DFT results

At the r2SCAN+rVV10 with HSE06 band edges level, the LaOS (110)/SrZn2P2 (0001) heterointerface shows a barrier height for holes going from the film to the substrate of -0.203 eV and a barrier height for electrons going from the substrate to the film of 0.865 eV.

At the r2SCAN+rVV10 level, amorphous silicon-tellurium-selenium (37 at.% Si, 40 at.% Te and 23 at.% Se) (remark: a learned potential made the glass) shows a dens. of 3.96 g/cm^3.

At the r²SCAN level, NbMoN2 in P-6m2 shows a heat of formation of -0.84 eV atom⁻¹.

At the r²SCAN level, Ca3NiGa3Ge2 in P-62m shows a NN Ni–Ga separation of 2.66 Å, a NN Ga–Ge separation of 2.74 Å and a NN Ca–Ni separation of 2.86 Å.